derived from HSE06, and from the study of doping limits (r2SCAN, against HSE06's band edges) run on HgZn3Se4 (space group Pmn21) finished: doping-limit window width = 2.13 eV
derived from HSE06, and from the study of doping limits (r2SCAN, against HSE06's band edges) run on Ba2ZnAs2 (space group Ibam) finished: doping-limit window width = 1.28 eV
derived from HSE06, and from the study of doping limits (r2SCAN+rVV10, against HSE06's band edges) run on silver aluminum sulfide AgAl₅S₈ (space group R3̄m) finished: doping-limit window width = 0.94 eV